Calculated properties

[DFT-LDA] monoclinic InAlGa2O6 [No. 8]: cell volume = 217.1 Å³, number of formula units Z = 2
[r2SCAN meta-GGA] tetragonal Ba4Nb12O19 [No. 139]: volume of the conventional unit cell = 954.8 Å³, number of atoms in the cell = 70
[PET-MAD-S 1.6 (machine-learned potential)] cubic Hf2ZrN4 [No. 227]: unit cell volume = 739.6 Å³, number of atoms in the cell = 56
[PBE+D3(BJ)] GeSi3O8 [Cmmm]: unit cell volume = 199.4 Å³, number of atoms in the cell = 24, volume per atom = 8.310 Å³
[r2SCAN meta-GGA] rhombohedral Ti2CN [No. 166]: cell volume V (hexagonal axes) = 117.5 Å³, number of atoms in the cell = 12
[rev-vdW-DF2] rhombohedral zirconium diselenide [No. 166]: volume of the conventional unit cell (hexagonal axes) = 233.8 Å³, number of atoms in the cell = 9
[CHGNet 0.3.0 (machine-learned potential)] alpha′-Ag3In [Pm-3m]: unit-cell volume = 76.18 Å³, number of atoms in the cell = 4
[r2SCAN meta-GGA] HfTiZr2Co2Si4 [C222]: volume of the unit cell = 320.1 Å³, number of atoms in the cell = 20, volume per atom = 16.01 Å³
[r2SCAN meta-GGA] LaYCu4 [Immm]: cell volume V (12 atoms) = 232.6 Å³
[r2SCAN meta-GGA] CrTi7O8(SO4)8 [P1]: unit cell volume = 726.3 Å³, number of atoms in the cell = 56
[HISS] cubic Ni4AgSe8 [No. 216]: unit-cell volume = 1032 Å³, number of atoms in the cell = 52, volume per atom = 19.85 Å³
[r2SCAN meta-GGA] monoclinic Ir3CuAl3 [No. 8]: unit cell volume = 196.2 Å³, number of formula units Z = 2
[r²SCAN+rVV10] tetragonal CuGa3As2Se2 [No. 115]: unit cell volume = 176.2 Å³, number of formula units Z = 1
[PET-MAD-S 1.6 (machine-learned potential)] tetragonal Hf2TaNbC4 [No. 123]: volume of the conventional unit cell = 93.88 Å³, number of atoms in the cell = 8
[rVV10] monoclinic MoPtS3Se [No. 6]: cell volume (6 atoms) = 119.9 Å³
[GGA-PBEsol] tetragonal Sr3Ru2S7 [No. 139]: volume of the conventional unit cell = 495.8 Å³, number of atoms in the cell = 24
[r2SCAN meta-GGA] tetragonal TaReC [No. 129]: conventional cell volume (Z = 2) = 74.16 Å³
[r²SCAN+rVV10] orthorhombic Rb5AsS4Br2 [No. 38]: unit cell volume = 862.1 Å³, number of formula units Z = 2
[r2SCAN meta-GGA] monoclinic GaAlPSb [No. 6]: cell volume V = 196.0 Å³, number of atoms in the cell = 8
[OFR2] orthorhombic Y3Lu3Al2O2 [No. 69]: volume of the conventional unit cell (40 atoms) = 790.9 Å³
[r2SCAN meta-GGA] Zr4TaB2 [Pmmn]: unit-cell volume (Z = 2) = 239.3 Å³
[DFT-LDA] zinc-blende indium antimonide: cell volume (Z = 4) = 272.1 Å³
[r2SCAN meta-GGA] tetragonal BaPd2Zn2 [No. 139]: cell volume = 211.9 Å³, number of formula units Z = 2
[r2SCAN meta-GGA] orthorhombic Sc3ReO [No. 63]: cell volume V (Z = 4) = 323.8 Å³
[r2SCAN meta-GGA] ThSnF6 [P2]: unit cell volume = 133.5 Å³, number of atoms in the cell = 8
[r2SCAN meta-GGA] monoclinic LiScS2 [No. 6]: unit cell volume (Z = 5) = 358.6 Å³, volume per atom = 17.93 Å³
[DFT-LDA] tetragonal Fe2NiB2 [No. 127] (remark: doubtful): volume of the unit cell (10 atoms) = 79.52 Å³
[r2SCAN meta-GGA] orthorhombic BaMg3O4 [No. 65]: cell volume = 197.3 Å³, number of formula units Z = 2
[r²SCAN+rVV10] trigonal Ga2Bi2Se5 [No. 164]: unit cell volume = 226.3 Å³, number of formula units Z = 1
[r²SCAN+rVV10] triclinic Cu5AlO3S [No. 1]: volume of the unit cell = 912.8 Å³, number of formula units Z = 8
[GGA-PBEsol] orthorhombic Ca2RuIrGaSi [No. 25]: cell volume (6 atoms) = 121.2 Å³
[GGA-PBEsol] tetragonal Hg2SiS4 [No. 82]: cell volume = 314.3 Å³, number of atoms in the cell = 14, volume per atom = 22.45 Å³